compound, symmetry, system, method, absorption coefficient α at λ = 193 nm from the HSE06 band structure [per μm], "electronic dielectric constant ε∞ (HSE06, IPA)"
rhombohedral Ca3SnSe4 (calcium tin selenide), "R-3m, #166", wavelength: 193, HSE06 with independent particles, 124.07, 6.64